Computed values

Q: What does r2SCAN+rVV10 give for Ba2 Sb1 Sn1 Te5 (Cmc21)?
A: The field gradient Vzz (Sn) is -6.75 ×10²¹ V/m², the field gradient's asymmetry (Sn) is 0.88, the field gradient Vzz (Sb) is 11.7 ×10²¹ V/m², the field gradient's asymmetry (Sb) is 0.62, the quadrupole coupling size (Sb) is 153 MHz and the highest NQR line (Sb) is 43.2 MHz.

Q: What does r2SCAN+rVV10 give for C13H15ClMoO3 (P-1)?
A: The electron density of states mass is 13 m_e, the effective density of conduction states at 300 K is 1.2e+21 per cm³, the distance to the next conduction band is 0.00 eV, the hole density of states mass is 27 m_e, the effective density of valence states at 300 K is 3.5e+21 per cm³ and the distance to the next valence band is 0.00 eV.